First-principles data

DFT-r2SCAN run on WMo2Cr3 (Cmmm) finished: EFG Vzz (W) = -1.61 ×10²¹ V/m², asymmetry parameter η of the W EFG tensor = 0.27, EFG Vzz (Mo) = 0.32 ×10²¹ V/m², asymmetry parameter η of the Mo EFG tensor = 0.23, unsigned quadrupole coupling constant (QCC) of Mo = 0.171 MHz, max. NQR freq. (Mo) = 0.051 MHz
DFT-r2SCAN run on Sc₂Mg₃Al₃ (P6̄m2) finished: EFG Vzz (Mg) = -0.79 ×10²¹ V/m², asymmetry parameter η of the Mg EFG tensor = 0.55, unsigned quadrupole coupling constant (QCC) of Mg = 3.79 MHz, max. NQR freq. (Mg) = 1.08 MHz, EFG Vzz (Al) = 1.97 ×10²¹ V/m², asymmetry parameter η of the Al EFG tensor = 0.58
DFT-r2SCAN run on Sr₂Ni₂Zn₁₅ (R3̄m) finished: EFG Vzz (Sr) = -0.19 ×10²¹ V/m², asymmetry parameter η of the Sr EFG tensor = 0.00, unsigned quadrupole coupling constant (QCC) of Sr = 1.40 MHz, max. NQR freq. (Sr) = 0.233 MHz, EFG Vzz (Ni) = -1.61 ×10²¹ V/m², asymmetry parameter η of the Ni EFG tensor = 0.00
r2SCAN+rVV10 run on Na₃LaPu₂Te₆ (C2/m) finished: EFG Vzz (La) = 2.14 ×10²¹ V/m², asymmetry parameter η of the La EFG tensor = 0.02, unsigned quadrupole coupling constant (QCC) of La = 10.6 MHz, max. NQR freq. (La) = 2.28 MHz
r2SCAN+rVV10 run on C₄H₅N₃O₄S (P2₁/c) finished: EFG Vzz (S) = 18.4 ×10²¹ V/m², asymmetry parameter η of the S EFG tensor = 0.69, unsigned quadrupole coupling constant (QCC) of S = 30.8 MHz, max. NQR freq. (S) = 16.6 MHz
DFT-r2SCAN run on ScCoAl (Pnma) finished: EFG Vzz (Sc) = 1.68 ×10²¹ V/m², asymmetry parameter η of the Sc EFG tensor = 0.72, unsigned quadrupole coupling constant (QCC) of Sc = 8.94 MHz, max. NQR freq. (Sc) = 1.81 MHz, EFG Vzz (Co) = 3.00 ×10²¹ V/m², asymmetry parameter η of the Co EFG tensor = 0.57
DFT-r2SCAN run on LaY₂Pd (Cmcm) finished: EFG Vzz (Pd) = 13.3 ×10²¹ V/m², asymmetry parameter η of the Pd EFG tensor = 0.15, unsigned quadrupole coupling constant (QCC) of Pd = 212 MHz, max. NQR freq. (Pd) = 63.4 MHz
r2SCAN+rVV10 run on Ba₂ScInTe₅ (Cmc2₁) finished: EFG Vzz (Sc) = 0.88 ×10²¹ V/m², asymmetry parameter η of the Sc EFG tensor = 0.36, unsigned quadrupole coupling constant (QCC) of Sc = 4.69 MHz, max. NQR freq. (Sc) = 0.992 MHz, EFG Vzz (In) = 8.62 ×10²¹ V/m², asymmetry parameter η of the In EFG tensor = 0.86
r2SCAN+rVV10 run on La₂GeTe (Pmmn) finished: EFG Vzz (Ge) = 3.38 ×10²¹ V/m², asymmetry parameter η of the Ge EFG tensor = 0.42, unsigned quadrupole coupling constant (QCC) of Ge = 16.0 MHz, max. NQR freq. (Ge) = 2.63 MHz, EFG Vzz (Te) = -3.86 ×10²¹ V/m², asymmetry parameter η of the Te EFG tensor = 0.18
DFT-r2SCAN run on SrLa₂Ge₆ (P6/mmm) finished: EFG Vzz (Sr) = -0.25 ×10²¹ V/m², asymmetry parameter η of the Sr EFG tensor = 0.00, unsigned quadrupole coupling constant (QCC) of Sr = 1.88 MHz, max. NQR freq. (Sr) = 0.313 MHz, EFG Vzz (La) = -1.28 ×10²¹ V/m², asymmetry parameter η of the La EFG tensor = 0.00
DFT-r2SCAN run on Sr2Co3RuGe4 (P-4m2) finished: EFG Vzz (Sr) = -4.95 ×10²¹ V/m², asymmetry parameter η of the Sr EFG tensor = 0.11, unsigned quadrupole coupling constant (QCC) of Sr = 36.5 MHz, max. NQR freq. (Sr) = 6.08 MHz, EFG Vzz (Ru) = 3.19 ×10²¹ V/m², asymmetry parameter η of the Ru EFG tensor = 0.07
DFT-r2SCAN run on Y2ZnAl3 (P63/mmc) finished: EFG Vzz (Al) = 1.15 ×10²¹ V/m², asymmetry parameter η of the Al EFG tensor = 0.75, unsigned quadrupole coupling constant (QCC) of Al = 4.07 MHz, max. NQR freq. (Al) = 1.12 MHz
DFT-r2SCAN run on apatite-type NaSr₃Y(PO₄)₃F (P3̄) finished: EFG Vzz (F) = -0.64 ×10²¹ V/m², asymmetry parameter η of the F EFG tensor = 0.00
r2SCAN+U+rVV10 run on TlMgVCl6 (C2/c) finished: EFG Vzz (Tl) = -5.99 ×10²¹ V/m², asymmetry parameter η of the Tl EFG tensor = 0.20, EFG Vzz (Mg) = 0.199 ×10²¹ V/m², asymmetry parameter η of the Mg EFG tensor = 0.58, unsigned quadrupole coupling constant (QCC) of Mg = 0.957 MHz, max. NQR freq. (Mg) = 0.271 MHz
DFT-r2SCAN run on BaCa₂Zr₂O₇ (Imm2) finished: EFG Vzz (Ba) = -4.51 ×10²¹ V/m², asymmetry parameter η of the Ba EFG tensor = 0.32, unsigned quadrupole coupling constant (QCC) of Ba = 25.7 MHz, max. NQR freq. (Ba) = 13.1 MHz, EFG Vzz (Ca) = 3.14 ×10²¹ V/m², asymmetry parameter η of the Ca EFG tensor = 0.13
DFT-r2SCAN run on K2Tl4O7 (P-31m) finished: EFG Vzz (K) = -2.73 ×10²¹ V/m², asymmetry parameter η of the K EFG tensor = 0.00, unsigned quadrupole coupling constant (QCC) of K = 3.99 MHz, max. NQR freq. (K) = 1.99 MHz
DFT-r2SCAN run on LiPrSn₂ (Cmcm) finished: EFG Vzz (Li) = 0.04 ×10²¹ V/m²
DFT-r2SCAN run on Ti₃RhPtIn₃ (P6̄) finished: EFG Vzz (In) = -9.41 ×10²¹ V/m², asymmetry parameter η of the In EFG tensor = 0.14, unsigned quadrupole coupling constant (QCC) of In = 176 MHz, max. NQR freq. (In) = 29.2 MHz
DFT-r2SCAN run on Nb4Rh5Zn (P4/mmm) finished: EFG Vzz (Zn) = -0.36 ×10²¹ V/m², asymmetry parameter η of the Zn EFG tensor = 0.00, unsigned quadrupole coupling constant (QCC) of Zn = 1.05 MHz, max. NQR freq. (Zn) = 0.315 MHz
r2SCAN+rVV10 run on Rb2NbNiS4 (Fddd) finished: EFG Vzz (S) = 5.51 ×10²¹ V/m², asymmetry parameter η of the S EFG tensor = 0.21, unsigned quadrupole coupling constant (QCC) of S = 9.25 MHz, max. NQR freq. (S) = 4.66 MHz
r2SCAN+U run on FeAl(BO3)2 (R-3) finished: EFG Vzz (B) = 2.88 ×10²¹ V/m², asymmetry parameter η of the B EFG tensor = 0.00, unsigned quadrupole coupling constant (QCC) of B = 2.82 MHz, max. NQR freq. (B) = 1.41 MHz, EFG Vzz (O) = -7.75 ×10²¹ V/m², asymmetry parameter η of the O EFG tensor = 0.41
r2SCAN+rVV10 run on Bi4GeS7 (P-3m1) finished: EFG Vzz (Ge) = 0.26 ×10²¹ V/m², asymmetry parameter η of the Ge EFG tensor = 0.00, unsigned quadrupole coupling constant (QCC) of Ge = 1.24 MHz, max. NQR freq. (Ge) = 0.206 MHz
DFT-r2SCAN run on La₂FeAl₃ (P6₃/mmc) finished: EFG Vzz (Al) = -1.70 ×10²¹ V/m², asymmetry parameter η of the Al EFG tensor = 0.91, unsigned quadrupole coupling constant (QCC) of Al = 6.03 MHz, max. NQR freq. (Al) = 1.62 MHz
r2SCAN+U run on LuCo(CO3)2 (R-3) finished: EFG Vzz (Lu) = -4.30 ×10²¹ V/m², asymmetry parameter η of the Lu EFG tensor = 0.00, unsigned quadrupole coupling constant (QCC) of Lu = 363 MHz, max. NQR freq. (Lu) = 77.8 MHz, EFG Vzz (Co) = 0.015 ×10²¹ V/m², asymmetry parameter η of the Co EFG tensor = 0.66